First-principles data

TaVS5 in Pmm2, no. 25; SevenNet-l3i5 (machine-learned potential) (remark: doubtful); conventional cell volume: 287.5 Å³; number of atoms in the cell: 14
MoNi7 in Fm-3m; DFT (r2SCAN) (remark: doubtful); conventional cell volume: 355.2 Å³; number of formula units Z: 4
La4SbP2Se in P2/m, no. 10; DFT-LDA; conventional cell volume: 225.1 Å³; number of formula units Z: 1; volume per atom: 28.14 Å³
PbZnTe2 in R-3m, no. 166; MACE-MPA-0 (machine-learned potential); conventional cell volume (hexagonal axes, 12 atoms): 350.3 Å³
ZnAuSb in P63mc; DFT (r2SCAN); conventional cell volume (Z = 2): 130.5 Å³
Sr2V3O9 in Cc, no. 9; hybrid DFT (HSE06); conventional cell volume: 744.2 Å³; number of atoms in the cell: 56
antifluorite Mg2Ge in Fm-3m, no. 225; DFT-LDA; conventional cell volume (Z = 4): 253.1 Å³
Mn4NiPd3 in I4/mmm, no. 139; DFT (PBEsol) (remark: not the ground state); conventional cell volume (16 atoms): 221.0 Å³
C6H4BClFIO2 in P-1; r²SCAN+rVV10; conventional cell volume: 795.5 Å³; number of formula units Z: 4; volume per atom: 12.43 Å³
Fe5B2 in C2/c, no. 15; r²SCAN+rVV10; conventional cell volume (Z = 4): 271.0 Å³; volume per atom: 9.680 Å³
Mg2PbSiPAs3 in P1, no. 1; DFT (PBEsol); conventional cell volume: 202.8 Å³; number of atoms in the cell: 8
HfSnS4 in P3m1, no. 156; PET-OMAD-S+D3(BJ) (machine-learned potential); conventional cell volume: 125.2 Å³; number of atoms in the cell: 6
LaAuAs in I4_1md, no. 109; SevenNet-l3i5 (machine-learned potential); conventional cell volume (12 atoms): 296.1 Å³
Ba2GeSe4 in P21/m; DFT (PBE); conventional cell volume: 450.2 Å³; number of formula units Z: 2
Ag2FeI4 in I-42m, no. 121; r²SCAN+U+rVV10; conventional cell volume (Z = 2): 499.7 Å³
Sn2GeSi5 in Ima2, no. 46; DFT (r2SCAN); conventional cell volume: 763.4 Å³; number of formula units Z: 4; volume per atom: 23.86 Å³
Sr2GeS4 in P2_1, no. 4; DFT (r2SCAN); conventional cell volume: 358.4 Å³; number of atoms in the cell: 14
Sn2Zn3O5 in R3m, no. 160; SevenNet-0 (machine-learned potential); conventional cell volume (hexagonal axes): 449.6 Å³; number of atoms in the cell: 30; volume per atom: 14.99 Å³
InTaO4 in I4_1/a, no. 88; DFT (r2SCAN); conventional cell volume (Z = 4): 274.8 Å³; volume per atom: 11.45 Å³
Nb5Pd in Cmmm, no. 65; DFT (r2SCAN); conventional cell volume: 209.0 Å³; number of formula units Z: 2
ordered Hf0.0625Zr0.9375O2 in P1, no. 1; r²SCAN0; conventional cell volume (48 atoms): 533.3 Å³
HfTi2Si6 in C222; PET-OMat-S (machine-learned potential); conventional cell volume: 268.5 Å³; number of atoms in the cell: 18
BeSiAs2 in Amm2; hybrid DFT (HSE06); conventional cell volume: 603.3 Å³; number of formula units Z: 8
MgNbOsGa in F-43m, no. 216; hybrid DFT (HSE06); conventional cell volume (16 atoms): 244.6 Å³
Zr2Ru5Si3 in R-3m; DFT (r2SCAN); conventional cell volume (hexagonal axes, Z = 3): 427.5 Å³
CsCd4As3 in P4/mmm, no. 123; PET-OMAD-S (machine-learned potential); conventional cell volume: 214.3 Å³; number of formula units Z: 1
SrIrGa3 in I4mm, no. 107; DFT (PBEsol); conventional cell volume (10 atoms): 199.7 Å³
Pd in Fm-3m, no. 225; EAM (force field); conventional cell volume: 58.88 Å³; number of atoms in the cell: 4
AgCu2PO4 in P-1, no. 2; r²SCAN+rVV10; conventional cell volume (16 atoms): 189.4 Å³
Na2ScBiSe2S2 in P2/m, no. 10; hybrid DFT (HSE06); conventional cell volume: 188.7 Å³; number of formula units Z: 1
SrLa4 in I4/mmm; PET-OMat-S (machine-learned potential); conventional cell volume: 399.3 Å³; number of formula units Z: 2; volume per atom: 39.93 Å³
Ag2Au6Al in Immm, no. 71; hybrid DFT (HSE06); conventional cell volume (Z = 2): 310.4 Å³